Calculated properties

According to PBEsol+DMFT, rhombohedral Pd5Ge (#155) has an electronic heat capacity coefficient γ of 7.386 mJ/(mol K²). At the r²SCAN level, rhombohedral Y5Hf3N8 (#166) shows an energy above hull of 7 meV/atom, a cohesive energy of 6.85 eV/atom, a states at Fermi level of 0.20 per eV per atom, an unenhanced Sommerfeld coefficient of 7.7 mJ/(mol K²), a density of 8.54 g/cm³ and a formation energy with spin-orbit coupling of -1.971 eV/atom.